First-principles data

Formula, Symmetry, Case, Functional, Remark, Result
NpRu2RhB2, "Cmmm, #65", -, r2SCAN, -, interband ε2 (3 eV) 19; interband ε2 (5 eV) 9.4
CaRh2Ga9, "P6/mmm, #191", -, r2SCAN, -, mean Bader charge (Ca) 1.43 e; mean Bader charge (Rh) -1.07 e; mean Bader charge (Ga) 0.08 e
"Zr–Al–O glass (18.2 at.% Zr, 18.2 at.% Al and 63.6 at.% O)", -, "C interstitial, mean over sites", r2SCAN, the same calculation in HSE06 failed its lab check; a learned potential made the glass, transition level above valence band (-2/-4) 3.36 eV; transition level above valence band (+1/-2) 2.68 eV; transition level above valence band (+2/-4) 2.90 eV
Cs3RhCl6, "C2/m, #12", -, r²SCAN+rVV10, -, hole mass (along b) 8.1 m_e; hole mass (along a) 12 m_e; hole mass (normal to the ab plane) 38 m_e
Fe13Ge3, "Pm-3m, #221", +1.5% uniaxial strain along [110], PBEsol, -, net moment 1.56 μB/atom
Co2NiCu5, "R-3m, #166", -, r2SCAN, -, energy above competing phases 54 meV/atom; states at Fermi level 0.52 per eV per atom
Sr3Si4P6, "P2_1/m, #11", -, HSE06, -, theoretical least direct gap 1.20 eV; theoretical band gap with spin-orbit coupling 1.20 eV
Al–O glass (40 at.% Al and 60 at.% O), -, "In-on-Al substitution, mean over sites", HSE06, this method missed its lab check; a learned potential made the glass; often inside a band, vertical level above valence band (charge -1 to -2) 5.93 eV; vertical level below conduction band (charge -1 to -2) -0.44 eV
Zn6Ga, "R-3, #148", -, r2SCAN, -, states at the Fermi level 0.23 per eV per atom
Ca2N2S, "C2/c, #15", -, r2SCAN, -, shear modulus 32.4 GPa; Young's modulus 83.2 GPa; Poisson ratio 0.28; density 2.68 g/cm³; hydrostatic bulk modulus 63.8 GPa; universal anisotropy index 0.97
K3TaTe4, "I-43m, #217", -, "PBEsol+DMFT at 600 K with a fixed double counting, paramagnetic", -, paramagnet's gap by DMFT 1.4 eV; largest instantaneous local moment along one axis by DMFT 1.65 μB; paramagnet's largest lasting local moment along one axis by DMFT 0.00 μB
C10H16Cl4N6Pd, "P-1, #2", -, r²SCAN+rVV10, -, mean Bader charge (Pd) 0.65 e; mean Bader charge (C) 0.42 e; mean Bader charge (N) -1.31 e; mean Bader charge (H) 0.33 e; mean Bader charge (Cl) -0.57 e
La5Ir2AgIn2, "P4/mbm, #127", 193Ir Mössbauer parameters, r2SCAN, -, isomer shift against Ir metal (Ir) 2.88 mm/s
C18H17NO3S, P-1, -, r²SCAN+rVV10 shifted to the HSE06 gap, -, refractive index at 589 nm (at 46° from b) 1.58; refractive index at 589 nm (at 39° from c) 2.06; refractive index at 589 nm (at 39° from a) 2.40
NaAuGe, "Imm2, #44", neutral Na monovacancy, r2SCAN, -, change of the net moment by a vacancy 0.00 μB
Cs2SeN2, "R-3m, #166", -, PBEsol, doubtful, mean electronic relative permittivity 5.724; long-wavelength refractive index (mean over directions) 2.393
Mg3Cu5, "P4/mmm, #123", -, r2SCAN, -, "electrons per atom (filled shells, Cu 3d) 9.8; band centre from the Fermi level (filled shells, Cu 3d) -3.08 eV"
Ta0.86Ba0.14O2.29 glass, -, -, r²SCAN with HSE06's shift, a learned potential made the glass, theoretical Tauc gap 4.64 eV; refractive index at 633 nm 2.084
MnFe2Co3, "P4/mmm, #123", +1.2% biaxial strain in the (110) plane, LDA, -, density of states within about 0.2 eV of the Fermi level 0.337 states/eV per atom; spin polarisation near the Fermi level 14.43 %; largest spin moment on one atom 3.379 μB
NaIn2WF8, C2/m, -, r²SCAN+U shifted to the HSE06 gap, -, theoretical onset above band gap 0.12 eV; onset of direct absorption at 10 per μm 1.03 eV; direct absorption at 589 nm 0.029 per μm; efficiency of an ideal solar cell 0.5 μm thick by direct absorption 20.7 %
LiRh2Ga, "Fm-3m, #225", -, r2SCAN, -, energy of formation -0.55 eV/atom
FeRhAl2, "I4/mmm, #139", -, r2SCAN, -, "electrons per atom (filled shells, Fe 3d) 6.9; band centre from the Fermi level (filled shells, Fe 3d) -2.33 eV; electrons per atom (filled shells, Rh 4d) 8.5; band centre from the Fermi level (filled shells, Rh 4d) -3.39 eV; electrons per atom (filled shells, Al 3p) 2.2; band centre from the Fermi level (filled shells, Al 3p) -4.32 eV"
Mg5Pd10Si16, F-43m, "(111) surface, ending in 3 Pd over 3 Si", r2SCAN, -, work function 4.88 eV
Li2ZnGeO4, "Pc, #7", -, r2SCAN, -, vibrational free energy (50 K) 74 meV/atom; vibrational free energy (100 K) 73 meV/atom; vibrational free energy (200 K) 66 meV/atom; vibrational free energy (298 K) 53 meV/atom; vibrational free energy (600 K) -24 meV/atom; vibrational free energy (1000 K) -180 meV/atom